Computed values

When CaPt$_4$P$_6$ (C2/c, no. 15) is calculated with DFT (r2SCAN), the E$_{coh}$ (SOC) is 4.83 eV atom⁻¹.

We ran DFT (r2SCAN) on Mg$_2$Rh$_3$Te (P-3m1, no. 164) and found that its principal component of the electric field gradient at the magnesium site is 0.03 ×10²¹ V/m², its principal component of the electric field gradient at the tellurium site is -1.32 ×10²¹ V/m² and its EFG asymmetry (Te) is 0.00.

We ran DFT (r2SCAN) on Cu$_2$CdSnSe$_2$S$_2$ (C2, no. 5) and found that its modulus of rigidity is 23.7 GPa, its Young modulus is 63.5 GPa, its ν is 0.34, its crystallographic density D$_x$ is 5.28 g/cm^3, its bulk modulus (K) is 65.8 GPa and its A$_U$ is 0.95.

We ran r2SCAN+rVV10 on Rb₂US₂Br₂ (I4/mmm, #139) and found that its mean atomic volume is 34.3 Å³ per atom.

When NaI·2H$_2$O (P-1, no. 2) is calculated with r2SCAN+rVV10, the sodium phonon band centre is 174 cm⁻¹, the oxygen phonon band centre is 352 cm⁻¹, the hydrogen phonon band centre is 1625 cm⁻¹ and the iodine phonon band centre is 58 cm⁻¹.

When La$_3$Au$_9$Ga$_2$ (Immm, no. 71) is calculated with DFT (r2SCAN), the La 5d orbital occupancy per atom is 2.1, the lanthanum 5d band centre (filled states only, Fermi level at zero) is -2.90 eV, the La 4f orbital occupancy per atom is 0.2, the lanthanum 4f band centre (filled states only, Fermi level at zero) is -2.30 eV, the Au 5d orbital occupancy per atom is 9.6 and the gold 5d band centre (filled states only, Fermi level at zero) is -4.71 eV.

When Hf$_4$AlC$_2$As (P-6m2, no. 187) is calculated with MACE-MPA-0 (machine-learned potential), the Hill shear modulus is 91.15 GPa, the Young's modulus E in the Hill approximation is 226.7 GPa, the c$_{11}$ is 259.0 GPa, the c$_{12}$ is 90.69 GPa, the c$_{13}$ is 95.67 GPa and the c$_{33}$ is 242.7 GPa.

We ran r2SCAN-L on Mg3ZnPb2S4Se2 (P1) (remark: doubtful: it includes the strain energy of another functional's geometry) and found that its ΔH$_f$ is -1.08 eV atom⁻¹.

We ran DFT (r2SCAN) on C15 TaCr$_2$ and found that its principal component of the electric field gradient at the tantalum site is 0.00 ×10²¹ V/m², its principal component of the electric field gradient at the chromium site is -1.68 ×10²¹ V/m², its EFG asymmetry (Cr) is 0.00, its absolute value of the nuclear quadrupole coupling constant of chromium is 6.10 MHz and its highest ν$_{NQR}$(Cr) is 3.05 MHz.

We ran DFT (r2SCAN) on Li2NiP2 (P4/mbm) and found that its DOS at the Fermi level is 0.29 per eV per atom.

When ordered Hg$_{0.25}$Zn$_{0.75}$Se (Pmn2$_1$, no. 31) is calculated with r2SCAN and r2SCAN+rVV10, the low-frequency dielectric constant is 11.3.

We ran DFT (r2SCAN) on Pb$_7$STe$_6$ (R-3m, no. 166) (at 2 GPa) and found that its mean atomic volume is 32.2 Å³ per atom.